{"formula": "perovskite CaHfS3", "case": "Hf_i center, under the most favorable growth conditions for the defect", "xc": "r²SCAN with HSE06 band edges", "remark": "further charges may be stable", "midgap formation energy [eV]": 0.43}